Calculated properties

Task: estimate the r²SCAN+rVV10 result for CsPOS2 (space group Immm).
Answer: total magnetic moment per formula unit 0.00 μB

Task: estimate the WC result for NiPtFe3Mn3 (space group P4mm) (remark: another spin order may be lower).
Answer: net moment per formula unit 18.48 μB

Task: estimate the WC result for Heusler Co2MnGa (space group Fm-3m).
Answer: magnetic moment per formula unit 4.07 μB

Q: What does r²SCAN+rVV10 give for In3Bi3S8 (space group R-3m)?
A: The net magnetisation per formula unit is 0.00 Bohr magnetons.

Task: estimate the r²SCAN+U result for Cr4RbO8 (space group I4/m).
Answer: net magnetic moment 9.00 μB per formula unit

Q: What does DFT (PBE) give for Sn3Ag4Se5 (space group R-3m)?
A: The magnetic moment is 0.00 μB per formula unit.

Task: estimate the optB88-vdW result for CoNiCu (space group Fmm2) (remark: another spin order may be lower).
Answer: total moment μ_tot 2.10 μB per formula unit

Task: estimate the DFT (PBEsol) result for Cu2USr2S5 (space group C2/m).
Answer: total spin moment 2.0 μB/formula unit

Q: What does PW91 give for FeLaO3 (space group Pm-3m) (remark: another spin order may be lower)?
A: The magnetic moment per formula unit is 2.94 μB.

Q: What does DFT (PBE) give for Pb2ZnCuO6 (space group R3) (remark: doubtful; another spin order may be lower)?
A: The total magnetic moment per formula unit is 1.12 μB.

Q: What does DFT (r2SCAN) give for VTa3B8 (space group P6/mmm) (remark: the magnetic order is undecided)?
A: The total magnetic moment is 0.00 μB per formula unit.

Task: estimate the r²SCAN+rVV10 result for PdLi3Si (space group P213).
Answer: net magnetic moment 0.00 μB/formula unit

Task: estimate the revTPSS result for MoV2TiSe6 (space group R3) (remark: doubtful; another spin order may be lower).
Answer: magnetic moment 2.16 μB/formula unit

Task: estimate the DFT (PBE) result for Al8Fe9Ce2 (space group R-3m).
Answer: magnetic moment 15.80 μB/formula unit

Q: What does DFT (r2SCAN) give for KInSnTe4 (space group I-4)?
A: The net magnetic moment is 0.00 μB per formula unit.

Q: What does r²SCAN+rVV10 give for Cu2Na2SeS (space group Pmmn)?
A: The magnetic moment is 0.00 μB per formula unit.